Computed values

| formula | space group | case | method | closest separation of the As atom pair [Å] |
|---|---|---|---|---|
| Be₁₃AsTe₁₂ | P1, No. 1 | close pair | r2SCAN+D3(BJ) | 3.789 |